Co4Ga3Ge (P4/mmm) by hybrid DFT (HSE06) => DOS within ~0.2 eV of EF 0.304 states/eV per atom, spin polarization near the Fermi level -10.07 %, highest spin magnetic moment among all atomic sites 1.026 μB
Al2Hf6O (P-3m1), on the lattice of Ti6Al2O by DFT (r2SCAN) => DOS within ~0.2 eV of EF 0.748 states/eV per atom
AuIn (P21/m) by optPBE-vdW => DOS within ~0.2 eV of EF 0.314 states/eV per atom, average vF 10.43 10⁵ m/s
monteponite (CdO), +2.4% biaxial strain in the (001) plane by SCAN => DOS within ~0.2 eV of EF 0.076 states/eV per atom, strain energy per atom 8.826 meV/atom, average in-plane stress (tensile positive) 4.298 GPa
InPt2SbSr (P21/m) by HISS+SOC => DOS within ~0.2 eV of EF 0.412 states/eV per atom
Ca6GaInO2 (Fm-3m), at 2 GPa by WC => DOS within ~0.2 eV of EF 0.741 states/eV per atom
CuAl8, (100) film, about 8 Å thick ({110} on the underlying cubic axes) by DFT (LDA) => DOS within ~0.2 eV of EF 0.355 states/eV per atom
AlCo7 (Fm-3m) by PBEsol+SOC => DOS within ~0.2 eV of EF 1.345 states/eV per atom, highest spin magnetic moment among all atomic sites 1.443 μB, largest magnitude of the atomic orbital moment μL 0.074 μB